First-principles data

crystal, symmetry, system, theory, remark, result, experiment
Y₃Ga₃Al, C2/m, -, r²SCAN, -, aluminum electric field gradient (V_zz) -1.05 ×10²¹ V/m²; Al quadrupolar asymmetry parameter η_Q 0.99; magnitude of the Al quadrupole coupling constant 3.73 MHz; highest-frequency Al NQR line 0.990 MHz, -
Y₅Zr₃Ni₁₆As₁₂, P6̄2m, -, r²SCAN, -, 4d-projected electron count per Y site in the occupied bands 2.3; normalized first moment of the occupied Y 4d projected density of states about E_F -3.15 eV; 4d-projected electron count per Zr site in the occupied bands 3.3; normalized first moment of the occupied Zr 4d projected density of states about E_F -3.12 eV; 3d-projected electron count per Ni site in the occupied bands 8.9; normalized first moment of the occupied Ni 3d projected density of states about E_F -2.09 eV, -
non-crystalline Se₀.₄₉As₀.₃₈Ge₀.₁₃, -, -, r2SCAN+rVV10, a learned potential made the glass; its conductivities tend to be high, Cahill-Watson-Pohl minimum thermal conductivity at T = 300 K 0.28 W/m·K; high-temperature minimum thermal conductivity (Cahill model) 0.28 W/m·K; longitudinal sound velocity 2.32 km s⁻¹; shear-wave velocity V_S 1.22 km s⁻¹, -
BaOs₂O₆, P3̄1m, transition: Néel, "r2SCAN linear response, Monte Carlo", -, linear-response Néel temperature T_N 396 K, -
NiMnAl₂O₆, R3, (011̄2) slab, r²SCAN, may be polar, specific surface energy 1.64 J/m², -
Ta2NbSi6, C222, -, r²SCAN, -, worst-axis resistivity scaling figure of merit ρ_0 × λ 20.6 ×10⁻¹⁶ Ω m², -
Fm-3m Co(111) on P63/mmc Pt2B(0001), -, -, r2SCAN+rVV10, -, W_sep 4.23 J/m²; minimum distance across the interface d_min 2.46 Å; contact potential difference (CPD) -0.343 eV, -
Ga2AlP3, Cm, -, WC, -, harmonic average of the effective mass of holes over crystal directions 0.302 m_0, -
Mo2OF8, C2/m, -, r2SCAN+U+rVV10, -, site-projected magnetic moment of Mo 0.56 μ_B; site-projected magnetic moment of O -0.24 μ_B, -
Ba₂AsN₂, C2/m, -, r2SCAN+rVV10, -, energy offset ΔE to the next same-spin valence band 0.30 eV, -
HfAuIn, P4/nmm, -, TM, -, volume per atom 20.5 Å3/atom, -
KCd₄SbP₂, R3̄m, -, r2SCAN+rVV10, -, potassium electric field gradient (V_zz) -0.70 ×10²¹ V/m²; K quadrupolar asymmetry parameter η_Q 0.00; magnitude of the K quadrupole coupling constant 1.03 MHz; highest-frequency K NQR line 0.514 MHz; antimony electric field gradient (V_zz) 4.80 ×10²¹ V/m²; Sb quadrupolar asymmetry parameter η_Q 0.00, -
LiTlTiF₆, P312, -, PET-OMat-S (machine-learned potential), -, C44 10.60 GPa; ν_VRH 0.321; longitudinal wave velocity of the polycrystalline aggregate 3.138 km s⁻¹; S-wave velocity of the polycrystalline material 1.611 km s⁻¹; Debye temperature derived from elastic moduli 210.6 K, -
Ag₂InGaTe₄, I4̄2m, -, HSE06 + SOC, -, 300 K intrinsic carrier concentration 3e+14 per cm³; 600 K intrinsic carrier concentration 8.7e+16 per cm³; 900 K intrinsic carrier concentration 9.5e+17 per cm³, -
NbCo₂Pt, Fm3̄m, -, r²SCAN, without LO-TO splitting, top zone-centre optical mode 218 cm^-1, -
MnCrF₄, P2₁/c, -, r2SCAN+U, -, shear modulus 26.3 GPa; tensile modulus 71.2 GPa; Poisson's ratio 0.36; ρ_calc 3.88 g/cm^3; hydrostatic bulk modulus 80.7 GPa; universal anisotropy index A^U 3.3, -
Li₂B₆O₉F₂, Cc, electrons, r2SCAN + SOC, -, Seebeck coefficient at 300 K and a carrier concentration of 1e+18 cm⁻³ -439 uV/K; Seebeck coefficient at 300 K and a carrier concentration of 1e+19 cm⁻³ -246 uV/K; Seebeck coefficient at 300 K and a carrier concentration of 1e+20 cm⁻³ -88 uV/K; Seebeck coefficient at 300 K and a carrier concentration of 1e+21 cm⁻³ -11 uV/K, -
BaNbO2N, P4mm, -, r²SCAN, -, magnitude of the Nb quadrupole coupling constant 11.5 MHz; highest-frequency Nb NQR line 1.92 MHz; oxygen electric field gradient (V_zz) 2.68 ×10²¹ V/m²; O quadrupolar asymmetry parameter η_Q 0.92; magnitude of the O quadrupole coupling constant 1.66 MHz; highest-frequency O NQR line 0.444 MHz, -
LaSbS2Br2, P21/c, "Br on S's site, site 4e at 0.16 0.07 0.81", HSE, -, (1+/0) charge transition level above the VBM 2.26 eV; (1+/0) charge transition level below the CBM 0.72 eV, -
full-Heusler Co₂FeAl, -, -1.5% strain applied along the [111] axis, EAM (force field), -, E_strain 2.299 meV atom⁻¹; uniaxial stress σ (positive in tension) -4.160 GPa, -
ScMgZrTi, P4mm, -, r²SCAN, -, "plasma frequency 2.44 eV; v_F,rms 2.62 ×10⁵ m/s; product of electrical resistivity ρ and carrier mean free path λ 23.6 ×10⁻¹⁶ Ω m²; smallest intraband plasma frequency 1.94 eV; largest intraband plasma frequency 2.66 eV; resistivity scaling figure of merit ρλ for the best axis 19.4 ×10⁻¹⁶ Ω m²", -
Ag₁₂Au₃In, P4/mmm, -, r²SCAN, -, E_form -0.05 eV/atom, -
C₁₅H₁₆O₂S₂, P1̄, -, r2SCAN+rVV10, -, 3p-projected electron count per S site in the occupied bands 4.0; normalized first moment of the occupied S 3p projected density of states about the VBM -2.62 eV, -
zinc-blende CdSe, -, -3% strain applied along the [110] axis, WC+SOC, -, theoretical E_g 0.21 eV, "unstrained CdSe (zincblende, F-43m): band gap 1.7 eV (300 K)"